Computed values

crystal  symmetry  functional  Cv (T = 50 K) [J/(mol K)]  Cv (T = 100 K) [J/(mol K)]  Cv (T = 200 K) [J/(mol K)]  Cv (T = 298 K) [J/(mol K)]  Cv (T = 600 K) [J/(mol K)]  Cv (T = 1000 K) [J/(mol K)]
Zr2CuGe4  Cmcm  r2SCAN  41.3  109.2  154.0  164.5  172.2  173.6